Calculated properties

We ran BEEF-vdW, on RPBE's structures on the tau-MnAl(101) surface and found that its adsorption energy of COOH by BEEF-vdW is -1.10 eV, its adsorption energy of COOH less that of HCOO by BEEF-vdW is 0.63 eV and its adsorption energy of HCOO by BEEF-vdW is -1.73 eV.